{"compound": "VLaCsSe4", "space_group": "P2_1/m", "method": "r2SCAN+rVV10", "Cs-site Vzz [×10²¹ V/m²]": 4.32, "cesium electric field gradient (EFG) asymmetry parameter": 0.76, "modulus of the cesium nuclear quadrupole coupling e²Qq/h [MHz]": 0.358, "highest zero-field quadrupole resonance frequency of the Cs nuclei [MHz]": 0.072, "La-site Vzz [×10²¹ V/m²]": 8.91, "lanthanum electric field gradient (EFG) asymmetry parameter": 0.81}
{"compound": "TlGaSe2O8", "space_group": "C2/m", "method": "DFT (r2SCAN)", "Se-site Vzz [×10²¹ V/m²]": -5.84, "selenium electric field gradient (EFG) asymmetry parameter": 0.32}
{"compound": "V4Fe4Ir5", "space_group": "I4/m", "method": "DFT (r2SCAN)", "V-site Vzz [×10²¹ V/m²]": -1.74, "vanadium electric field gradient (EFG) asymmetry parameter": 0.55, "modulus of the vanadium nuclear quadrupole coupling e²Qq/h [MHz]": 2.18, "highest zero-field quadrupole resonance frequency of the V nuclei [MHz]": 0.453, "Fe-site Vzz [×10²¹ V/m²]": 3.19, "iron electric field gradient (EFG) asymmetry parameter": 0.36}
{"compound": "Au3Pd4V2", "space_group": "C2/m", "method": "DFT (r2SCAN)", "V-site Vzz [×10²¹ V/m²]": 2.40, "vanadium electric field gradient (EFG) asymmetry parameter": 0.37, "modulus of the vanadium nuclear quadrupole coupling e²Qq/h [MHz]": 3.02, "highest zero-field quadrupole resonance frequency of the V nuclei [MHz]": 0.638}
{"compound": "Al4Au3NiY2", "space_group": "P-4m2", "method": "DFT (r2SCAN)", "Y-site Vzz [×10²¹ V/m²]": 3.25, "yttrium electric field gradient (EFG) asymmetry parameter": 0.24, "Ni-site Vzz [×10²¹ V/m²]": -1.18, "nickel electric field gradient (EFG) asymmetry parameter": 0.00, "modulus of the nickel nuclear quadrupole coupling e²Qq/h [MHz]": 4.63, "highest zero-field quadrupole resonance frequency of the Ni nuclei [MHz]": 2.32}
{"compound": "Zr2HfCaN4", "space_group": "Imma", "method": "DFT (r2SCAN)", "Ca-site Vzz [×10²¹ V/m²]": 0.96, "calcium electric field gradient (EFG) asymmetry parameter": 0.13, "modulus of the calcium nuclear quadrupole coupling e²Qq/h [MHz]": 0.950, "highest zero-field quadrupole resonance frequency of the Ca nuclei [MHz]": 0.203, "Hf-site Vzz [×10²¹ V/m²]": -3.28, "hafnium electric field gradient (EFG) asymmetry parameter": 0.11}
{"compound": "YFe2GeSi", "space_group": "I4mm", "method": "DFT (r2SCAN)", "Y-site Vzz [×10²¹ V/m²]": -1.10, "yttrium electric field gradient (EFG) asymmetry parameter": 0.00, "Fe-site Vzz [×10²¹ V/m²]": 0.93, "iron electric field gradient (EFG) asymmetry parameter": 0.51, "Ge-site Vzz [×10²¹ V/m²]": 4.21, "germanium electric field gradient (EFG) asymmetry parameter": 0.00}
{"compound": "AuRb2CsO", "space_group": "P4/mmm", "method": "r2SCAN+rVV10", "Cs-site Vzz [×10²¹ V/m²]": -31.8, "cesium electric field gradient (EFG) asymmetry parameter": 0.00, "modulus of the cesium nuclear quadrupole coupling e²Qq/h [MHz]": 2.64, "highest zero-field quadrupole resonance frequency of the Cs nuclei [MHz]": 0.565, "Rb-site Vzz [×10²¹ V/m²]": -20.6, "rubidium electric field gradient (EFG) asymmetry parameter": 0.00}